{"compound": "monoclinic Sc6Zn3Ga", "space_group": "No. 11", "method": "r²SCAN", "energy above hull [meV/atom]": 58, "cohesive energy [eV/atom]": 3.50, "states at Fermi level [per eV per atom]": 0.81, "unenhanced Sommerfeld coefficient [mJ/(mol K²)]": 19.2, "density [g/cm³]": 4.51}
{"compound": "orthorhombic GaTi2V2S8", "space_group": "No. 44", "method": "r²SCAN", "energy above hull [meV/atom]": 0.0, "cohesive energy [eV/atom]": 4.81, "states at Fermi level [per eV per atom]": 0.05, "unenhanced Sommerfeld coefficient [mJ/(mol K²)]": 1.7, "density [g/cm³]": 3.56}
{"compound": "orthorhombic La2Ir5B4", "space_group": "No. 69", "method": "r²SCAN", "energy above hull [meV/atom]": 0.0, "cohesive energy [eV/atom]": 7.01, "states at Fermi level [per eV per atom]": 0.26, "unenhanced Sommerfeld coefficient [mJ/(mol K²)]": 6.8, "density [g/cm³]": 13.36, "formation energy with spin-orbit coupling [eV/atom]": -0.789}
{"compound": "CaPt3P", "space_group": "P4mm", "method": "r²SCAN", "energy above hull [meV/atom]": 0.0, "cohesive energy [eV/atom]": 5.47, "states at Fermi level [per eV per atom]": 0.50, "unenhanced Sommerfeld coefficient [mJ/(mol K²)]": 5.90, "density [g/cm³]": 12.48, "formation energy with spin-orbit coupling [eV/atom]": -0.930}